Formula & Space group & Theory & Remark & Magnetic moment per formula unit [μB] \\
\hline
tetragonal NdAsO4 & No. 141 & PBEsol & 4f moments left out & 0.00 \\
M'-YTaO4 & - & HSE06 & - & 0.00 \\